Q: What does r2SCAN meta-GGA give for CaBiO3 (R3)?
A: The effective mass of electrons is 8.10 m₀.

Q: What does r2SCAN meta-GGA give for tetragonal InAu4Cu3 (I4/mmm, no. 139)?
A: The minimum copper–gold bond distance d_min is 2.66 Å and the minimum gold–indium bond distance d_min is 2.83 Å.

Q: What does r2SCAN meta-GGA give for orthorhombic Sn5Yb3 (Cmcm, no. 63)?
A: The 5p orbital population per Sn atom (occupied states) is 2.6 and the centroid of the occupied Sn 5p PDOS (EF = 0) is -2.81 eV.

Task: estimate the r2SCAN+rVV10 with HSE06 band edges result for CdPSe3 on PtSe2.
Answer: conduction band offset (top layer relative to the bottom layer) 0.199 eV

Task: estimate the r2SCAN meta-GGA result for rhombohedral SnSc2S (R3m, no. 160).
Answer: Sc 3d PDOS at EF (states/eV/Sc atom) 0.86, Sn 5s PDOS at EF (states/eV/Sn atom) 0.018, Sn 5p PDOS at EF (states/eV/Sn atom) 0.27 and S 3p PDOS at EF (states/eV/S atom) 0.031

Q: What does r2SCAN+U+rVV10 shifted to the HSE06 gap give for tetragonal MnCs3Cl6 (I4/mmm, no. 139)?
A: The index of refraction at 589 nm for light polarized perpendicular to the c-axis is 1.85 and the refractive index nc at 589 nm is 1.65.

Q: What does r2SCAN meta-GGA give for the (30-1) surface of Sr3Ge2N2 (P21/m)?
A: The WF is 2.89 eV.

Q: What does r2SCAN meta-GGA give for tetragonal SnAlLa (I41md, no. 109)?
A: The 5s orbital population per Sn atom (occupied states) is 1.2, the centroid of the occupied Sn 5s PDOS (EF = 0) is -8.58 eV, the 5p orbital population per Sn atom (occupied states) is 2.9 and the centroid of the occupied Sn 5p PDOS (EF = 0) is -3.13 eV.